DFT results

Fr2GeCl4 in I4/mmm, tetragonal was studied in HSE06, where its calculated Eg equals 2.4 eV.